DFT results

* barium cadmium chromium sulfide (Ba$_{17}$CdCr$_{12}$S$_{36}$) (space group P1): r²SCAN ρ 4.46 g/cm3, ΔE vs. competing phases 44 meV/atom, cohesive energy per atom 4.52 eV per atom
* amorphous Ge23Sn14Te32Se31: r2SCAN+rVV10 (remark: a learned potential made the glass) mass density 5.23 g/cm3
* strontium calcium oxide (SrCaO$_2$) (space group P$\bar{3}$m1), non-spin-polarized: r²SCAN ρ 4.30 g/cm3, cohesive energy per atom 5.46 eV per atom
* Rh$_2$FeAl intermetallic (space group Fm$\bar{3}$m): r²SCAN ρ 8.99 g/cm3
* CuAu2Zn (space group P4/mmm): r²SCAN ρ 14.41 g/cm3, average nearest-neighbor distance 2.721 Å, lattice parameter a 4.111 Å, c 3.565 Å, average Cu-site bond length (12 nearest neighbors) 2.783 Å
* monoclinic Cu2GeS3 (space group Cc): r2SCAN+rVV10 ρ 4.54 g/cm3, ΔE vs. competing phases 8 meV/atom, cohesive energy per atom 4.01 eV per atom [lab value: density = 4.36 g/cm³]
* melt-quenched amorphous Al$_{0.82}$La$_{0.18}$O$_{1.5}$: r2SCAN+rVV10 (remark: a learned potential made the glass) mass density 3.96 g/cm3
* HfPt$_2$Ni intermetallic (space group I4/mmm): r²SCAN ρ 17.21 g/cm3, average nearest-neighbor distance 2.773 Å, lattice parameter a 3.922 Å, c 7.870 Å, average Hf-site bond length (12 nearest neighbors) 2.776 Å
* Sc$_6$Os$_6$Ga$_{16}$Sn intermetallic (space group Fm$\bar{3}$m): r²SCAN ρ 9.03 g/cm3, ΔE vs. competing phases 12 meV/atom, cohesive energy per atom 4.69 eV per atom, electronic density of states at the Fermi level N(E$_F$) 0.37 per eV per atom
* sodium superoxide (space group Cmce): r²SCAN ρ 2.39 g/cm3, cohesive energy per atom 3.11 eV per atom [lab value: NaO2 (Fm-3m): density = 2.2 g/cm³]
* silver chromium vanadium oxide (AgCrVO$_4$) (space group Pnma): r2SCAN+U ρ 6.24 g/cm3, ΔE vs. competing phases 119 meV/atom
* MgNiIr$_5$CdB$_2$ (space group Cmmm): r2SCAN+U ρ 14.94 g/cm3, electronic density of states at the Fermi level N(E$_F$) 0.41 per eV per atom